Simulation summary

| Crystal | Space group | System | Theory | Electrical resistivity of a square nanowire 8 nm wide at room temperature (r2SCAN, with any SOC correction) [μΩ-cm] |
|---|---|---|---|---|
| NaCl-type ScS | - | spin-orbit: if heavy | r²SCAN | 38.2 |
| MoN | P-6m2, #187 | spin-orbit: if heavy | r²SCAN | 22.2 |